{"compound": "RuPt3", "space_group": "P4/mmm", "method": "GGA-PBEsol", "lattice parameter a [Å]": 2.738, "lattice parameter c [Å]": 7.779, "mass density [g cm⁻³]": 19.54, "average distance from each atom to its closest neighbor [Å]": 2.695}